First-principles data

SrCa3Ag in Cm / r²SCAN / elastic modulus c11: 31.7 GPa / elastic modulus c12: 16.5 GPa / elastic modulus c13: 12.9 GPa / elastic modulus c22: 29.0 GPa / elastic modulus c23: 17.3 GPa / elastic modulus c33: 26.6 GPa
C10H10N4OS in #2 / r2SCAN+rVV10 / elastic modulus c44: 7.1 GPa / elastic modulus c55: 10.3 GPa / elastic modulus c66: 23.6 GPa / elastic modulus c14: 1.1 GPa / elastic modulus c15: 0.6 GPa / elastic modulus c16: -22.1 GPa
Er2S3 in Pnma / r²SCAN / elastic modulus c11: 166 GPa / elastic modulus c12: 52.0 GPa / elastic modulus c13: 68.9 GPa / elastic modulus c22: 175 GPa / elastic modulus c23: 53.3 GPa / elastic modulus c33: 116 GPa
AsNiV in #62 / r²SCAN / elastic modulus c44: 76.9 GPa / elastic modulus c55: 78.0 GPa / elastic modulus c66: 91.9 GPa
Br3OPa in #12 / r2SCAN+rVV10 / elastic modulus c46: 2.2 GPa
Se3Sr2Y in #164 / r2SCAN+rVV10 / elastic modulus c11: 105 GPa / elastic modulus c12: 28.3 GPa / elastic modulus c13: 41.1 GPa / elastic modulus c33: 97.0 GPa / elastic modulus c44: 51.4 GPa / elastic modulus c14: 19.1 GPa
Bi2Ge2La5 in #64 / r2SCAN+rVV10 / elastic modulus c44: 24.9 GPa / elastic modulus c55: 29.4 GPa / elastic modulus c66: 1.4 GPa
AuMnPd3 in #15 / r²SCAN / elastic modulus c44: 45.8 GPa / elastic modulus c55: 43.6 GPa / elastic modulus c66: 60.2 GPa / elastic modulus c15: 17.8 GPa / elastic modulus c25: -23.1 GPa / elastic modulus c35: -4.0 GPa
AgF4LiO4V2 in #13 / r²SCAN / elastic modulus c11: 105 GPa / elastic modulus c12: 43.7 GPa / elastic modulus c13: 52.7 GPa / elastic modulus c22: 77.5 GPa / elastic modulus c23: 45.7 GPa / elastic modulus c33: 146 GPa
Ba3Ni2Zn4 in C2/m / r²SCAN / elastic modulus c44: 8.0 GPa / elastic modulus c55: 12.6 GPa / elastic modulus c66: 13.8 GPa / elastic modulus c15: 1.4 GPa / elastic modulus c25: -2.6 GPa / elastic modulus c35: 0.2 GPa
AgAlGa2La in #119 / r²SCAN / elastic modulus c11: 144 GPa / elastic modulus c12: 42.3 GPa / elastic modulus c13: 57.9 GPa / elastic modulus c33: 148 GPa / elastic modulus c44: 63.2 GPa / elastic modulus c66: 48.0 GPa
F4Ir in #43 / r2SCAN and HSE06 / elastic modulus c44: 19.4 GPa / elastic modulus c55: 10.9 GPa / elastic modulus c66: 43.0 GPa